Computed values

formula & symmetry & system & functional & remark & result \\
\hline
Ti4NiRu3 & Pmmm & 99Ru Mössbauer spectrum & DFT-r2SCAN & - & mean IS (vs. metallic Ru) 0.08 mm/s \\
CrSbSe$_2$ & #166 & - & DFT-r2SCAN & - & g(E$_F$) 0.17 per eV per atom \\
Fm-3m MgO(100) on Fd-3m Ge(100) & - & - & r2SCAN+rVV10 & - & minimum film–substrate interatomic distance 3.11 Å; interface dipole -0.23 eV \\
KV5Te8 & C2/m & - & r2SCAN+rVV10 & - & orbital-resolved DOS at E$_F$ for V 3d (eV⁻¹ per V atom) 0.81; orbital-resolved DOS at E$_F$ for Te 5s (eV⁻¹ per Te atom) 0.006; orbital-resolved DOS at E$_F$ for Te 5p (eV⁻¹ per Te atom) 0.13 \\
YRu2SiP & I4mm & - & DFT-r2SCAN & - & principal component of the electric field gradient at the silicon site 2.73 ×10²¹ V/m²; EFG asymmetry (Si) 0.00; principal component of the electric field gradient at the phosphorus site 2.23 ×10²¹ V/m²; EFG asymmetry (P) 0.00 \\
CdCrPa$_2$O$_8$ (cadmium chromium protactinium oxide) & #82 & - & DFT-r2SCAN & - & closest Cr–O contact distance 1.80 Å; closest Pa–O contact distance 2.16 Å; closest Cd–O contact distance 2.20 Å \\
intermetallic ZrAu$_6$Ga & #12 & - & DFT-r2SCAN & - & principal component of the electric field gradient at the zirconium site -2.82 ×10²¹ V/m²; EFG asymmetry (Zr) 0.92; Zr NQCC (absolute value) 12.0 MHz; max. NQR freq. (Zr) 3.21 MHz; principal component of the electric field gradient at the gallium site 5.61 ×10²¹ V/m²; EFG asymmetry (Ga) 0.66 \\
La$_3$GaO$_6$ (lanthanum gallium oxide) & #36 & H at the O position (site 1 of 4), 1/24 substitution & MACE-MPA-0 (machine-learned potential) & - & ΔE$_{sub}$ 4.20 eV \\
Li$_8$Ta$_2$O$_9$ (lithium tantalum oxide) & #2 & Dy at the Li position, on the 2i (0.29, 0.63, 0.05) site & r2SCAN with HSE06 band edges & further charges may be stable; 4f levels left out & (2+/1+) CTL above the VBM 4.73 eV; (2+/1+) CTL below the CBM 0.83 eV; (1+/0) CTL above the VBM 5.05 eV; donor ionization energy (1+/0) 0.51 eV \\
AgCuCdSnSe4 & I-4 & holes & r2SCAN + spin-orbit coupling & The undoped crystal's own electrons and holes change the coefficient by 10 μV/K or more up to 10¹⁹ per cm³ at 300 K, up to 10²⁰ at 600 K and up to 10²⁰ at 900 K, and the second set's often at heavier doping and lower temperature too. Those values, of which some even have their sign reversed, hang on the gap, and on giving electrons and holes the same relaxation time. r2SCAN usually makes a gap too narrow. HSE06 gives these bands a gap of 0.56 eV & maximum PF/τ at 300 K with a Seebeck coefficient of at least 100 μV/K in magnitude 12 ×10¹⁰ W/(m K² s) \\
BaZn$_3$(BO$_3$)$_2$F$_2$ (0001) & #147 & Zn termination above BO$_3$, from the bulk band edges & DFT-r2SCAN & - & surface electron affinity (EA) 1.84 eV \\
Ca$_3$Si$_2$P$_4$ & #14 & - & r2SCAN + spin-orbit coupling & The undoped crystal's own electrons and holes change the coefficient by 10 μV/K or more up to 10¹⁸ per cm³ at 900 K, and the second set's often at heavier doping and lower temperature too. Those values hang on the gap, and on giving electrons and holes the same relaxation time. r2SCAN usually makes a gap too narrow. HSE06 gives these bands a gap of 1.52 eV & undoped electrical conductivity over relaxation time at 600 K 0.00011 ×10¹⁸ per Ω m s; undoped electrical conductivity over relaxation time at 900 K 0.0075 ×10¹⁸ per Ω m s \\
Ca2RhAg & Fm-3m & - & DFT-r2SCAN & - & mean imaginary dielectric constant ε₂ due to interband transitions at wavelengths of 800 to 2500 nm 53 \\
TiSi$_3$O$_8$ & #47 & - & DFT-r2SCAN & - & atomic volume 8.5 Å³/atom \\
intermetallic TiNbNi$_6$ & #187 & - & DFT-r2SCAN & - & interband contribution to ε$_2$ at 3 eV 25; interband contribution to ε$_2$ at 5 eV 8.3 \\
melt-quenched amorphous Ge$_6$Te$_{60}$Se$_{34}$ & - & - & r2SCAN+rVV10 & - & mass density ρ$_m$ 5.212 g/cm³; Young's modulus of elasticity 15.586 GPa; average CN 2.303; mean bond distance 2.652 Å \\
Nb$_3$Si$_5$C$_8$ & #156 & at 8 gigapascals & DFT-r2SCAN & - & volume change -3.565 % \\
Ca2RhCu3 & R-3m & - & DFT-r2SCAN & - & principal component of the electric field gradient at the calcium site 0.99 ×10²¹ V/m²; EFG asymmetry (Ca) 0.00; Ca NQCC (absolute value) 0.973 MHz; max. NQR freq. (Ca) 0.208 MHz; principal component of the electric field gradient at the rhodium site -11.4 ×10²¹ V/m²; EFG asymmetry (Rh) 0.00 \\
AgTi$_2$(AsO$_4$)$_3$ & #167 & - & DFT-r2SCAN & - & E(VB) − E(VB−1) 0.00 eV \\
melt-quenched amorphous 68.7HfO$_2$-22.7La$_2$O$_3$-8.6SiO$_2$ (mol%) & - & - & r2SCAN+rVV10 & a learned potential made the glass & high-frequency relative permittivity (ε$_∞$) 4.11; static dielectric constant 21.7 \\
intermetallic IrCu$_3$ & #25 & - & revTPSS & doubtful: it includes the strain energy of another functional's geometry & heat of formation 0.12 eV/atom \\
MgZn2Se3 & Cc & electrons & r2SCAN + spin-orbit coupling & - & largest ratio of power factor to scattering time at 300 K 1.6 ×10¹⁰ W/(m K² s); largest ratio of power factor to scattering time at 600 K 4.4 ×10¹⁰ W/(m K² s); largest ratio of power factor to scattering time at 900 K 7.9 ×10¹⁰ W/(m K² s) \\
La$_2$AlCrS$_6$ (lanthanum aluminum chromium sulfide) & #14 & - & DFT-r2SCAN & - & average La Bader charge 1.96 e; average Al Bader charge 2.36 e; average Cr Bader charge 1.42 e; average S Bader charge -1.28 e \\
V$_6$SnGe (vanadium tin germanide) & #200 & - & DFT-r2SCAN & - & net spin moment μ$_S$ from a spin-orbit calculation 0.95 μB per formula unit \\